Formula, Space group, Method, Result
AgMo5, "P2/m, monoclinic", EAM (force field), unit cell volume 96.78 Å³; number of atoms in the cell 6; volume per atom 16.13 Å³
Ni2MgLaP2, "P-3m1, trigonal", r²SCAN, unit cell volume 96.00 Å³; number of atoms in the cell 6
W4Al4Bi3Sb, Imm2, PBE, unit cell volume 444.4 Å³; number of atoms in the cell 24
PtWTa2Si3Ge, "Pm, monoclinic", PBE, unit cell volume (Z = 1) 124.4 Å³
InBiS2, P21/m, PET-OMAD-S (machine-learned potential), unit cell volume 209.4 Å³; number of atoms in the cell 8
chalcopyrite GaLiTe2, -, PBE+D3, unit cell volume 462.7 Å³; number of atoms in the cell 16
CrUP, "P21/m, monoclinic", r²SCAN, unit cell volume 96.96 Å³; number of formula units Z 2
Pt4CoV5, "P4/mmm, tetragonal", PBEsol, unit cell volume (10 atoms) 133.0 Å³
SrMgSn, Pnma, mBEEF, unit cell volume 354.9 Å³; number of formula units Z 4
AlTlZnSeTe3, "P1, triclinic", PET-OMAD-S (machine-learned potential), unit cell volume (Z = 1) 210.2 Å³
RhPS4, "C2/m, monoclinic", r2SCAN+D4, unit cell volume (24 atoms) 474.2 Å³
Ga2Sr3As4, "C2/m, monoclinic", PET-OMAD-S (machine-learned potential), unit cell volume 460.8 Å³; number of atoms in the cell 18
TiOs2Si, "Fm-3m, cubic", r²SCAN, unit cell volume 216.3 Å³; number of formula units Z 4
cubic TiBaO3, -, PBE, unit cell volume 65.32 Å³; number of atoms in the cell 5; volume per atom 13.06 Å³
Mg2SiGeO6, "R3, rhombohedral", PBEsol, unit cell volume (hexagonal axes) 278.9 Å³; number of atoms in the cell 30
AlB3N4, "P-6m2, hexagonal", rev-vdW-DF2, unit cell volume (8 atoms) 85.82 Å³
Zn7BeSe7Te, P3m1, HSE06, unit cell volume 369.4 Å³; number of atoms in the cell 16
21R-SiC, "R3m, rhombohedral", GFN1-xTB (tight binding), unit cell volume (hexagonal axes) 474.0 Å³; number of formula units Z 21; volume per atom 11.28 Å³
KI, Fd-3m, PBE, unit cell volume 686.7 Å³; number of atoms in the cell 16
Ca5NaO6, "C2/m, monoclinic", r²SCAN, unit cell volume (24 atoms) 330.2 Å³
Zr3LuN4, "Pm-3m, cubic", PBEsol, unit cell volume 96.27 Å³; number of atoms in the cell 8
PtNbSi, "Pnma, orthorhombic", PBEsol, unit cell volume 179.6 Å³; number of formula units Z 4
NbFeRa2O6, "R-3m, rhombohedral", r²SCAN, unit cell volume (hexagonal axes) 843.6 Å³; number of formula units Z 6
Ga6N5As, "P3m1, trigonal", PBEsol, unit cell volume (Z = 1) 154.2 Å³; volume per atom 12.85 Å³
α-quartz GeO2, -, rigid-ion Morse (force field), unit cell volume (Z = 3) 149.6 Å³; volume per atom 16.62 Å³
N2S5F2, "P1, triclinic", r2SCAN+rVV10, unit cell volume 169.4 Å³; number of formula units Z 1; volume per atom 18.82 Å³
CrBi4GdGe6Te15, "P3, trigonal", r2SCAN+rVV10, unit cell volume 820.5 Å³; number of formula units Z 1; volume per atom 30.39 Å³
MgCd2BeTe4, Pm, r²SCAN, unit cell volume (Z = 1) 251.8 Å³
CuCs2HCl6, "P42/mnm, tetragonal", r2SCAN+rVV10, unit cell volume (Z = 2) 530.8 Å³
MgSrSSe, "R3m, rhombohedral", PBEsol, unit cell volume (hexagonal axes) 277.9 Å³; number of formula units Z 3; volume per atom 23.16 Å³
Heusler TiCo2Sn, Fm-3m, SevenNet-0 (machine-learned potential), unit cell volume 225.9 Å³; number of formula units Z 4; volume per atom 14.12 Å³
PbS2, "I4/mcm, tetragonal", PET-OMAD-S (machine-learned potential), unit cell volume 275.5 Å³; number of formula units Z 4